Calculated properties

copper cobalt oxide (Cu$_{2}$CoO$_{5}$) in C2/c / r2SCAN meta-GGA / density: 5.91 g/cm³ / energy above competing phases: 101 meV/atom / cohesive energy: 4.05 eV/atom
La3ScNi8 in R3m / r2SCAN meta-GGA / interband ε2 (3 eV): 18 / interband ε2 (5 eV): 8.5
TaWAl6 in P4/mmm / r2SCAN meta-GGA (remark: metallic, and in good metals electrons carry most of the heat) / bulk over shear modulus: 1.53 / longitudinal sound speed: 6.27 km/s / transverse sound speed: 3.70 km/s / mean sound speed: 4.10 km/s / Debye temperature: 492 K / minimum lattice thermal conductivity: 1.2 W/(m K)
CaTl3 in Pm-3m, neutral Tl-on-Ca antisite, 32-atom cell / DFT-LDA / density of states within about 0.4 eV of the Fermi level: 0.534 states/eV per atom
manganese zirconium iodide (MnZrI$_{6}$) in P$\bar{3}$1c / r²SCAN+U+rVV10 / energy of formation: -0.98 eV per atom
BiSbS$_{2}$Te in Cm / rVV10 / hole mass (harmonic mean over directions): 0.485 m_e / highest zone-centre vibration of the computed cell: 233.2 cm⁻¹
calcium arsenide (Ca$_{3}$As$_{4}$) in Fdd2, (101) slab, As-terminated, with As and Ca beneath, from the bulk band edges / HSE06 hybrid DFT / surface ionization energy: 4.40 eV
As$_{2}$Te$_{3}$ in P$\bar{1}$, phosphorus on the arsenic site (3-fold site), 1 out of 20 / rVV10 / substitution energy: 0.38 eV
intermetallic CeNiZn in P$\bar{6}$2m / r2SCAN meta-GGA / unscreened plasma energy of free electrons: 2.78 eV / least unscreened plasma energy over polarisations: 2.34 eV / lowest plasmon: 13.10 eV / plasmonic quality −ε1/ε2 at 633 nm: 0.14 / sunlight absorbed by an opaque piece: 39 % / daylight through a 10 nm film: 23 %
SrBiCuS3 in Pnma / r2SCAN meta-GGA / shear modulus: 28.9 GPa / Young's modulus: 73.1 GPa / Poisson ratio: 0.27 / density: 5.62 g/cm³ / hydrostatic bulk modulus: 50.9 GPa / universal anisotropy index: 0.38
lithium oxide (Li$_{2}$O) in Fm$\bar{3}$m / HSE06 hybrid DFT / calculated least direct gap: 7.17 eV
ZnNa$_{2}$Si$_{3}$O$_{8}$ in P2$_{1}$ / r2SCAN meta-GGA / largest longitudinal e: 0.11 C/m² / largest longitudinal d: 1.5 pC/N / largest shear d: 3.5 pC/N / size of hydrostatic d: 1.1 pC/N / largest longitudinal g: 24.8 mV m/N / largest thickness coupling k2: 0.2 %
kesterite Cu2ZnGeS4 in I-4, Mo substituting for Zn, 1 in 4 / HISS / calculated gap between filled and empty levels: 1.104 eV
scandium platinum silicide (Sc$_{2}$Pt$_{3}$Si$_{2}$) in Pbam, neutral scandium vacancy, Sc-rich growth conditions / r2SCAN meta-GGA / defect formation energy: 3.82 eV
YRh3P in I4mm, neutral Rh vacancy (12-fold site), 25-atom cell / GAM (remark: doubtful: the average over energy may be far from the value at the Fermi level itself, and can even change the other way) / density of states within about 0.4 eV of the Fermi level: 0.605 states/eV per atom
potassium praseodymium indium iodide (K$_{2}$PrInI$_{6}$) in R3 / r²SCAN+rVV10 / electrons per atom (filled shells, I 5p): 5.4 / band centre from the valence band top (filled shells, I 5p): -1.89 eV
NaTlS3 in Cm / r²SCAN+rVV10 / density: 4.27 g/cm³ / energy above competing phases: 52 meV/atom / cohesive energy: 3.04 eV/atom
Bi2Si3O9 in P63/m / r2SCAN meta-GGA / energy above hull: 3 meV/atom / cohesive energy: 5.60 eV/atom / density: 5.56 g/cm³ / formation energy with spin-orbit coupling: -2.375 eV/atom
Gd2GeB2O8 in Pbcn, (210) surface / r2SCAN meta-GGA / surface energy: 1.29 J/m²
AgPSe in Pnma / r2SCAN meta-GGA / plasma frequency: 1.16 eV / rms Fermi velocity: 2.88 ×10⁵ m/s / resistivity times mean free path: 117 ×10⁻¹⁶ Ω m² / lowest plasma frequency: 0.48 eV / highest plasma frequency: 1.88 eV / resistivity times mean free path along best axis: 48.1 ×10⁻¹⁶ Ω m²
silver iron fluoride (Ag$_{3}$FeF$_{8}$) in P1 / PBEsol+U / largest longitudinal e: 0.12 C/m² / largest longitudinal d: 5.8 pC/N / largest shear d: 11.9 pC/N / size of hydrostatic d: 0.8 pC/N / largest longitudinal g: 103 mV m/N / largest thickness coupling k2: 0.6 %
Ba4PtO6 in R-3c, at 600 K / r2SCAN meta-GGA / cubic forces at classical thermal displacements percent of harmonic: 25 / four phonon percent of heat carrying phonons scattering: 10 / tunnelling percent of conductivity: 26
intermetallic La$_{2}$YBi$_{2}$ in P4/mbm / r²SCAN+rVV10 / field gradient Vzz (Bi): -5.38 ×10²¹ V/m² / field gradient's asymmetry (Bi): 0.19 / quadrupole coupling size (Bi): 54.9 MHz / highest NQR line (Bi): 9.12 MHz
sodium calcium iridium hydride (NaCaIrH$_{6}$) in P4/nmm, +1.6% biaxial strain parallel to (001), zero out-of-plane strain / HSE06 hybrid DFT / calculated band gap: 4.77 eV
NaFe2Cl6 in C2 / r²SCAN+U+rVV10 / net moment: 0.00 μB per atom
InBa$_{2}$O$_{3}$Br in P4/nmm / r2SCAN meta-GGA / lattice constant a: 4.261 Å / lattice constant c: 15.61 Å / density: 6.064 g/cm³ / mean distance to the nearest neighbour: 2.437 Å
intermetallic Cs$_{2}$AuBi in Cmcm, (100) plane strained biaxially by -1.5% / r2SCAN meta-GGA / hole mass (harmonic mean over directions): 1.402 m_e / energy relative to the unstrained cell: 2.151 meV/atom / mean in-plane stress, positive in tension: -0.488 GPa
Bi$_{2}$DyO$_{4}$I in P4/mmm / r²SCAN shifted to the HSE06 gap / refractive index at 589 nm (across c): 2.59 / refractive index at 589 nm (along c): 2.48
HfBaNaSbO$_{6}$ in P4$_{2}$/mmc, ion: Cu, by: interstitial, directions: 1 / HSE06 (on a learned potential's structures, which DFT didn't relax again where its forces were small, with any size correction from that potential's own relaxations, and in HSE06's lattice) / migration barrier for interstitial Cu along the easiest path, by HSE06: 3.68 eV
intermetallic MgZrCo in Cmcm / r2SCAN meta-GGA / lattice constant a: 3.164 Å / lattice constant b: 17.38 Å / lattice constant c: 4.012 Å / density: 5.253 g/cm³ / mean distance to the nearest neighbour: 2.600 Å / shortest distance from Mg to its first shell of neighbours: 2.601 Å
lithium silver indium sulfide (LiAgIn$_{2}$S$_{4}$) in I$\bar{4}$ / r²SCAN shifted to the HSE06 gap / calculated onset above band gap: 0.02 eV / onset of direct absorption at 10 per μm: 3.40 eV / direct absorption at 589 nm: 0.00 per μm / efficiency of an ideal solar cell 0.5 μm thick by direct absorption: 14.3 %
Pt2CuGa in I4/mmm / r2SCAN meta-GGA / energy of formation: -0.52 eV per atom